Computed values

At the r2SCAN+SOC level, orthorhombic ScHf₄Ti [Amm2] shows a conventional cell volume (Z = 2) of 259.6 Å³.
At the r²SCAN level, rhombohedral Y₂PdZn₁₆ [R3m] shows a conventional cell volume (hexagonal axes, Z = 3) of 881.8 Å³.